First-principles data

## Cu$_{4}$Ge$_{3}$SiO$_{12}$ (Pmm2)
r2SCAN+U+rVV10 results
distance to the convex hull: 46 meV per atom
theoretical density: 4.98 g cm⁻³

## intermetallic Ba$_{2}$In$_{2}$Sn$_{3}$ (C2/m)
DFT-r2SCAN results
bare conduction-electron plasma energy E$_{p}$: 3.42 eV
lowest unscreened intraband plasma energy over electric-field directions: 2.44 eV
energy of the lowest plasmon mode: 10.55 eV
negative of the ratio of the real to the imaginary part of the permittivity at 633 nm: 0.09
percentage of solar radiation absorbed by an opaque slab: 40 %
luminous transmittance of a 10 nm thick film: 22 %